RuSb₂O₆ (P4₂/mnm, No. 136), (101)-oriented surface
functional: r²SCAN
surface energy per unit area: 0.5 J m⁻²

In₃AlAs₄ (P4̄3m, No. 215), (100)-oriented surface, terminated by a half layer of In, with 2 As beneath
functional: r2SCAN+rVV10
surface energy per unit area: 0.9 J m⁻²

Gd₃BiO₃ (C2/m, No. 12), (201̄)-oriented surface
functional: r²SCAN
surface energy per unit area: 0.9 J m⁻²

FeSb2 (Pnnm), (101) surface
functional: r²SCAN
surface energy per unit area: 0.8 J m⁻²

ZnGa₂GeN₄ (I4̄2m, No. 121), (110)-oriented surface
functional: r²SCAN
surface energy per unit area: 2.0 J m⁻²

MnGa₃ (P4₂/mnm, No. 136), (101)-oriented surface
functional: r²SCAN
surface energy per unit area: 1.0 J m⁻²

double perovskite Ba₂ErRuO₆, (311)-oriented surface
functional: r²SCAN
remark: may be polar
surface energy per unit area: 1.4 J m⁻²

VPd (P4/mmm, No. 123), (110)-oriented surface, 7.5 Å film
functional: r²SCAN
remark: doubtful
surface energy per unit area: 2.2 J m⁻²

TiW₄ (I4/m, No. 87), (100)-oriented surface, 10.6 Å film
functional: GGA-PBEsol
surface energy per unit area: 3.7 J m⁻²

ScIn (P4/mmm, No. 123), (100)-oriented surface
functional: r²SCAN
surface energy per unit area: 1.3 J m⁻²

K2S2O7 (C2/c), (100) surface
functional: r²SCAN
surface energy per unit area: 0.2 J m⁻²

Te₄O₉ (R3̄, No. 148), (0001)-oriented surface, terminated by 3 O, with 3 Te, 3 O and 3 O beneath
functional: r2SCAN+rVV10
surface energy per unit area: 0.3 J m⁻²

Cr₄ZrN₅ (P6₃/mmc, No. 194), (101̄7)-oriented surface
functional: r²SCAN
surface energy per unit area: 2.5 J m⁻²

W₃Mo₂₂S₄₇ (P31m, No. 157), (0001)-oriented surface
functional: r2SCAN+rVV10
surface energy per unit area: 0.2 J m⁻²

MgGe(PO₄)₂ (C2/m, No. 12), (101̄)-oriented surface, O-terminated, with 3 O beneath
functional: r²SCAN
surface energy per unit area: 0.8 J m⁻²

TaSi₁₅B₈P₈ (C2, No. 5), (110)-oriented surface
functional: r²SCAN
surface energy per unit area: 1.6 J m⁻²

Sr₂ZrSnO₆ (P2₁/c, No. 14), (010)-oriented surface, 11.5 Å film
functional: SG4
remark: doubtful: it includes the strain energy of another functional's geometry
surface energy per unit area: 1.3 J m⁻²

FeRhPd (P4/nmm, No. 129), (100)-oriented surface, 6.7 Å film
functional: DFT-LDA
remark: doubtful: it includes the strain energy of another functional's geometry
surface energy per unit area: 2.8 J m⁻²

HfTiB₄ (P6/mmm, No. 191), (112̄4)-oriented surface
functional: r²SCAN
surface energy per unit area: 3.3 J m⁻²

ReCoB (Pnma, No. 62), (011)-oriented surface, no spin
functional: r²SCAN
surface energy per unit area: 3.4 J m⁻²

Sc₄V₂₃CuGe₂₄ (C2, No. 5), (010)-oriented surface
functional: r²SCAN
surface energy per unit area: 1.7 J m⁻²

BaVO2(PO4) (P21/c), (001) surface, ending in O over BaV
functional: r²SCAN
surface energy per unit area: 0.6 J m⁻²

ZrWMo (Imma, No. 74), (101)-oriented surface
functional: r²SCAN
surface energy per unit area: 3.0 J m⁻²

Cd₂SnSiP₄ (I4̄, No. 82), (110)-oriented surface
functional: r2SCAN+rVV10
surface energy per unit area: 0.9 J m⁻²